First-principles data

* ZrH2I2Br2 in C2/m, monoclinic: HSE06 hybrid DFT theoretical min. direct gap 1.96 eV, theoretical electronic band gap E_g with SOC included 1.73 eV, theoretical direct band gap with SOC 1.83 eV
* Rb3NdAc2Te6 in C2/m, monoclinic: HSE06 hybrid DFT (remark: 4f levels left out) theoretical bandgap 2.34 eV